AcCuSi3 (I4mm) by PBEsol => total spin moment 0.00 μB/formula unit
Si₃C₅ (P-43m, no. 215) by r2SCAN => total spin moment 0.00 μB/formula unit